At the DFT-r2SCAN level, La2Co4AlGe3 (P-4m2, No. 115) shows a (ρλ)_max (worst transport axis) of 38.0 ×10⁻¹⁶ Ω m².
At the r2SCAN+U level, Ca2MnGeO6 (P21/c, No. 14) shows a single-axis rms displacement u_rms (Ca, 0 K) of 0.046 Å, a single-axis rms displacement u_rms (Mn, 0 K) of 0.033 Å, a single-axis rms displacement u_rms (Ge, 0 K) of 0.032 Å and a single-axis rms displacement u_rms (O, 0 K) of 0.054 Å.